When Y2NiRhO6 [P21/c] is calculated with r²SCAN+U, the main component Vzz of the EFG tensor at Y is -7.25 ×10²¹ V/m², the electric field gradient asymmetry η at the yttrium nucleus is 0.43, the main component Vzz of the EFG tensor at Ni is 1.95 ×10²¹ V/m², the electric field gradient asymmetry η at the nickel nucleus is 0.38, the magnitude of the Ni quadrupole coupling constant is 7.64 MHz and the highest Ni NQR frequency is 3.91 MHz.

When rhombohedral Pt3MgB [R-3m, no. 166] is calculated with r2SCAN meta-GGA, the main component Vzz of the EFG tensor at Mg is 1.68 ×10²¹ V/m², the electric field gradient asymmetry η at the magnesium nucleus is 0.00, the magnitude of the Mg quadrupole coupling constant is 8.07 MHz, the highest Mg NQR frequency is 2.42 MHz and the electric field gradient asymmetry η at the boron nucleus is 0.00.

We ran r²SCAN+rVV10 on Bi3GaSe6 [Cmc21] and found that its main component Vzz of the EFG tensor at Ga is -3.20 ×10²¹ V/m², its electric field gradient asymmetry η at the gallium nucleus is 0.07, its magnitude of the Ga quadrupole coupling constant is 13.2 MHz and its highest Ga NQR frequency is 6.62 MHz.

When Sc2GaSb [Cmcm] is calculated with r2SCAN meta-GGA, the main component Vzz of the EFG tensor at Ga is -4.08 ×10²¹ V/m², the electric field gradient asymmetry η at the gallium nucleus is 0.73, the magnitude of the Ga quadrupole coupling constant is 16.9 MHz, the highest Ga NQR frequency is 9.14 MHz, the main component Vzz of the EFG tensor at Sb is -2.10 ×10²¹ V/m² and the electric field gradient asymmetry η at the antimony nucleus is 0.50.

When tetragonal ZnCdMg2O4 [I-42m, no. 121] is calculated with r2SCAN meta-GGA, the main component Vzz of the EFG tensor at Zn is -2.73 ×10²¹ V/m², the electric field gradient asymmetry η at the zinc nucleus is 0.00, the magnitude of the Zn quadrupole coupling constant is 8.04 MHz, the highest Zn NQR frequency is 2.41 MHz, the main component Vzz of the EFG tensor at O is -3.01 ×10²¹ V/m² and the electric field gradient asymmetry η at the oxygen nucleus is 0.64.

When monoclinic UPb2Cs2Se6 [C2/m, no. 12] is calculated with r²SCAN+rVV10, the main component Vzz of the EFG tensor at Cs is -9.16 ×10²¹ V/m², the electric field gradient asymmetry η at the cesium nucleus is 0.48, the magnitude of the Cs quadrupole coupling constant is 0.760 MHz, the highest Cs NQR frequency is 0.159 MHz, the main component Vzz of the EFG tensor at Pb is -4.10 ×10²¹ V/m² and the electric field gradient asymmetry η at the lead nucleus is 0.58.

We ran r2SCAN meta-GGA on orthorhombic Ga9Rh4La11 [Cmmm, no. 65] and found that its main component Vzz of the EFG tensor at Rh is 16.1 ×10²¹ V/m² and its electric field gradient asymmetry η at the rhodium nucleus is 0.66.

We ran r²SCAN+rVV10 on AlAsS4 [P-42c] and found that its main component Vzz of the EFG tensor at Al is -1.24 ×10²¹ V/m², its electric field gradient asymmetry η at the aluminum nucleus is 0.19, its magnitude of the Al quadrupole coupling constant is 4.41 MHz, its highest Al NQR frequency is 1.31 MHz, its main component Vzz of the EFG tensor at As is -0.58 ×10²¹ V/m² and its electric field gradient asymmetry η at the arsenic nucleus is 0.63.

When monoclinic NbBaFrS4 [P2_1/m, no. 11] is calculated with r²SCAN+rVV10, the main component Vzz of the EFG tensor at Nb is -4.35 ×10²¹ V/m², the electric field gradient asymmetry η at the niobium nucleus is 0.47, the magnitude of the Nb quadrupole coupling constant is 33.7 MHz and the highest Nb NQR frequency is 5.51 MHz.

We ran r²SCAN+rVV10 on orthorhombic KHgC2N2I [Cmcm, no. 63] and found that its main component Vzz of the EFG tensor at N is -8.76 ×10²¹ V/m², its electric field gradient asymmetry η at the nitrogen nucleus is 0.01, its magnitude of the N quadrupole coupling constant is 4.33 MHz, its highest N NQR frequency is 3.25 MHz, its main component Vzz of the EFG tensor at I is -10.9 ×10²¹ V/m² and its electric field gradient asymmetry η at the iodine nucleus is 0.51.

When orthorhombic AuZr3O [Cmcm, no. 63] is calculated with r2SCAN meta-GGA, the main component Vzz of the EFG tensor at O is -0.74 ×10²¹ V/m², the magnitude of the O quadrupole coupling constant is 0.456 MHz and the highest O NQR frequency is 0.136 MHz.

We ran r2SCAN meta-GGA on orthorhombic AlAu5Pd6 [Cmmm, no. 65] and found that its main component Vzz of the EFG tensor at Al is -0.62 ×10²¹ V/m², its electric field gradient asymmetry η at the aluminum nucleus is 0.05, its magnitude of the Al quadrupole coupling constant is 2.21 MHz and its highest Al NQR frequency is 0.662 MHz.

When tetragonal AgBaLiAs2 [I-4m2, no. 119] is calculated with r2SCAN meta-GGA, the main component Vzz of the EFG tensor at Li is -0.02 ×10²¹ V/m², the main component Vzz of the EFG tensor at Ba is 3.07 ×10²¹ V/m², the electric field gradient asymmetry η at the barium nucleus is 0.00, the magnitude of the Ba quadrupole coupling constant is 17.5 MHz, the highest Ba NQR frequency is 8.76 MHz and the main component Vzz of the EFG tensor at Ag is -0.41 ×10²¹ V/m².

We ran r²SCAN+U on monoclinic MoAmBa2O6 [C2/m, no. 12] and found that its main component Vzz of the EFG tensor at Ba is 3.55 ×10²¹ V/m², its electric field gradient asymmetry η at the barium nucleus is 0.89, its magnitude of the Ba quadrupole coupling constant is 20.3 MHz, its highest Ba NQR frequency is 11.4 MHz and its main component Vzz of the EFG tensor at Mo is -4.83 ×10²¹ V/m².

We ran r²SCAN+U on monoclinic CoAgF5 [C2/m, no. 12] and found that its main component Vzz of the EFG tensor at Ag is -15.8 ×10²¹ V/m², its electric field gradient asymmetry η at the silver nucleus is 0.02, its main component Vzz of the EFG tensor at Co is 19.5 ×10²¹ V/m², its electric field gradient asymmetry η at the cobalt nucleus is 0.02, its magnitude of the Co quadrupole coupling constant is 198 MHz and its highest Co NQR frequency is 42.4 MHz.

We ran r2SCAN meta-GGA on monoclinic NaTi2O6As [C2/c, no. 15] and found that its main component Vzz of the EFG tensor at Na is -0.80 ×10²¹ V/m², its electric field gradient asymmetry η at the sodium nucleus is 0.91, its magnitude of the Na quadrupole coupling constant is 2.01 MHz, its highest Na NQR frequency is 1.14 MHz, its main component Vzz of the EFG tensor at Ti is -2.77 ×10²¹ V/m² and its electric field gradient asymmetry η at the titanium nucleus is 0.91.